Simulation summary

Q: What does AM05 give for zinc-blende ZnSe (F-43m) (+1% biaxial strain in the (111) plane)?
A: The energy relative to the unstrained cell is 1.587 meV/atom and the mean in-plane stress, positive in tension is 1.251 GPa.

Q: What does HSE give for chalcopyrite ZnSnAs2 (I-42d)?
A: The net moment is 0.0 μB/atom.

Q: What does PET-OMAD-S (machine-learned potential) give for LiGaGe (F-43m)?
A: The shear modulus (Hill average) is 36.49 GPa, the Young's modulus (Hill average) is 89.08 GPa, the elastic constant C11 is 94.03 GPa, the elastic constant C12 is 32.72 GPa, the elastic constant C44 is 40.99 GPa and the Poisson's ratio (Hill average) is 0.221.

Task: estimate the DD-r²SCANH with spin-orbit coupling result for BaPbAu4S4 (C2).
Answer: excess of the least direct gap over the band gap by DD-r2SCANH 0.25 eV

Task: estimate the GGA-PBEsol result for NbCd (Pmma) (+1% biaxial strain in the (001) plane).
Answer: calculated band gap 0.0 eV

Q: What does r²SCAN+rVV10 give for RbNbO2Cl2 (P21/m)?
A: The density is 3.69 g/cm³, the energy above competing phases is 69 meV/atom and the cohesive energy is 5.07 eV/atom.

Q: What does HSE give for Ag2SrSiS4 (I-42m)?
A: The calculated least direct gap is 2.40 eV.

Task: estimate the GGA-PBEsol result for rock salt HfN (Fm-3m).
Answer: logarithmic mean energy of the phonons that couple 25.7 meV, London penetration depth without defects 28 nm, coherence length without defects 122 nm, spread of the superconducting gap over the Fermi surface 44 % and product of λ and the phonons' mean square energy 1095 meV²

Task: estimate the r²SCAN result for SrLaBS4 (P21/m).
Answer: calculated least direct gap 2.69 eV

Task: estimate the GW (G₀W₀@PBE) result for zinc blende BeS (-3% uniaxial deformation along [111]).
Answer: calculated band gap 4.1 eV
Experiment gives unstrained BeS (F-43m) a band gap of 5.5 eV.

Q: What does GGA-PBEsol give for LiNi2Sn (Fm-3m)?
A: The elastic constant C44 is 79.39 GPa and the Poisson's ratio (Hill average) is 0.393.

Q: What does GGA-PBEsol give for LiAgB2 (R3m)?
A: The logarithmic mean energy of the phonons that couple is 43.2 meV, the London penetration depth without defects is 51 nm, the coherence length without defects is 38 nm, the spread of the superconducting gap over the Fermi surface is 167 % and the product of λ and the phonons' mean square energy is 2631 meV².

Q: What does GGA-PBE give for Gd2Zn6Ge3 (P-62m)?
A: The density is 7.53 g/cm³, the energy above competing phases is -15 meV/atom, the cohesive energy is 2.69 eV/atom and the states at Fermi level is 0.20 per eV per atom.

Q: What does r²SCAN+U give for MnFe2Sn2O7(OH)3 (Pmn21)?
A: The net moment is 0.0 μB/atom.

Task: estimate the PBE+D3(BJ) result for a 2D sheet of ordered SnS1.5Se0.5 (C2/m) (2-layer slab).
Answer: cleavage energy 0.3 J/m2

Q: What does r²SCAN+rVV10 give for La3Ge5 (Fdd2)?
A: The net moment is 0.0 μB/atom.